Calculated properties

crystal & space group & case & method & result \\
\hline
Na3Tl3PdO8 & R-3m & - & r2SCAN meta-GGA & field gradient Vzz (Na) -0.61 ×10²¹ V/m²; field gradient's asymmetry (Na) 0.79; quadrupole coupling size (Na) 1.54 MHz; highest NQR line (Na) 0.848 MHz; field gradient Vzz (Tl) 21.1 ×10²¹ V/m²; field gradient's asymmetry (Tl) 0.18 \\
monoclinic Fe₂Ge₃O₈ & C2/m & - & r²SCAN+U & field gradient Vzz (Fe) 17.9 ×10²¹ V/m²; field gradient's asymmetry (Fe) 0.20 \\
MoCuAl2 & P4/mmm & - & HISS & lowest optical phonon at the zone centre (negative if imaginary) 177.1 cm⁻¹ \\
B4C & Cm & H on C's site, site 2a at 0.57 0 0.92 & r²SCAN with HSE06 band edges & unpaired electrons (charge +1) 0.00; unpaired electrons (charge 0) 1; unpaired electrons (charge -1) 0.00 \\